1. tetragonal Ca2CsKP2 (P4mm): LDA+SOC unit cell volume 183.8 Å³, number of formula units Z 1, volume per atom 30.63 Å³
2. tetragonal BaHf2O6Sr (P4/mmm): PET-MAD-S 1.6 (machine-learned potential) unit cell volume 142.5 Å³, number of formula units Z 1, volume per atom 14.25 Å³
3. AlB3N3P (Amm2): SevenNet-0 (machine-learned potential) unit cell volume 141.8 Å³, number of formula units Z 2, volume per atom 8.862 Å³
4. cubic ruthenium metal (Fm-3m): PBEsol unit cell volume 53.48 Å³, number of atoms in the cell 4, volume per atom 13.37 Å³
5. cubic AgIn (Pm-3m): PBE unit cell volume 43.53 Å³, number of atoms in the cell 2
6. trigonal Ba5F2O4 (P-3m1): r2SCAN+rVV10 unit cell volume 225.8 Å³, number of formula units Z 1
7. orthorhombic calcium orthostannate (Pbam): r2SCAN+D3(BJ)-ATM unit cell volume (14 atoms) 180.7 Å³
8. rhombohedral Cs3S3SbSe (R3c): r2SCAN+rVV10 unit cell volume (hexagonal axes, 48 atoms) 1757 Å³, volume per atom 36.60 Å³
9. orthorhombic N2OTaY (Pmc2_1): PBEsol unit cell volume 128.5 Å³, number of atoms in the cell 10, volume per atom 12.85 Å³
10. monoclinic Al19B42LuSc (Pm): r2SCAN unit cell volume 546.2 Å³, number of formula units Z 1
11. InBAsBi (R3m): PET-MAD-S 1.6 (machine-learned potential) unit cell volume (hexagonal axes) 294.7 Å³, number of formula units Z 3
12. monoclinic InKS2 (C2/c): BEEF-vdW unit cell volume (64 atoms) 1902 Å³